First-principles data

We ran PET-MAD-S 1.6 (machine-learned potential) on Cs<sub>2</sub>PdZnBr<sub>6</sub> (I4/mmm) and found that its unit cell volume is 649.0 Å³, its number of atoms in the cell is 20 and its volume per atom is 32.45 Å³.
We ran SCAN on K4Si23 (Pm-3n) and found that its volume of the conventional unit cell is 1078 Å³, its number of atoms in the cell is 54 and its volume per atom is 19.96 Å³.
We ran r2SCAN on Nb<sub>3</sub>Ga<sub>4</sub> (Immm) and found that its cell volume (Z = 2) is 229.0 Å³.
We ran r2SCAN on KCuS (Pnma) and found that its volume of the conventional unit cell (Z = 4) is 352.8 Å³.
When Cd<sub>3</sub>AlGa<sub>2</sub>As<sub>3</sub>Se<sub>3</sub> (Cm) is calculated with PBEsol, the conventional cell volume (24 atoms) is 604.7 Å³.
We ran MACE-MPA-0+D3(BJ) (machine-learned potential) on TeO<sub>2</sub> (tellurium dioxide) (Ima2) and found that its cell volume (Z = 8) is 396.5 Å³.
We ran RPBE on Pb<sub>2</sub>LaPO<sub>6</sub> (Fm-3m) and found that its unit cell volume (40 atoms) is 562.9 Å³ and its volume per atom is 14.07 Å³.
When AsTe<sub>2</sub> (C2) is calculated with r2SCAN+rVV10, the cell volume V (12 atoms) is 364.3 Å³.